compound & symmetry & method & density of states within about 0.2 eV of the Fermi level [states/eV per atom] & mean Fermi velocity [10⁵ m/s] \\
\hline
Sc2AsTe & R3m & PBEsol+SOC & 0.569 & 3.264 \\